Calculated properties

formula, space group, case, functional, remark, result
AgInGeSe4, #82, electrons in the conduction band, r2SCAN + SOC, -, Seebeck coefficient at 900 K (doping 1e+18 per cm³) -409 μV/K; Seebeck coefficient at 900 K (doping 1e+19 per cm³) -221 μV/K; Seebeck coefficient at 900 K (doping 1e+20 per cm³) -91 μV/K
CaZnSn, #186, p-type carriers, r2SCAN + SOC, "The undoped crystal's own electrons and holes change the coefficient by 10 μV/K or more up to 10²⁰ per cm³ at 300 K, up to 10²⁰ at 600 K and up to 10²⁰ at 900 K, and the second set's often at heavier doping and lower temperature too. Those values, of which some even have their sign reversed, hang on the overlap, and on giving electrons and holes the same relaxation time. r2SCAN can close a real gap", Seebeck coefficient at 900 K (doping 1e+18 per cm³) -37 μV/K; Seebeck coefficient at 900 K (doping 1e+19 per cm³) -37 μV/K; Seebeck coefficient at 900 K (doping 1e+20 per cm³) -29 μV/K; Seebeck coefficient at 900 K (doping 1e+21 per cm³) 40 μV/K